DFT results

Formula; Space group; System; Method; Volume [Å³ per atom]
PtZrTiS6; P3m1, no. 156; at a pressure of 2 GPa; r2SCAN+D3(BJ); 19.2
CuBiSrOSe2; P21/m, no. 11; -; r2SCAN meta-GGA; 21.9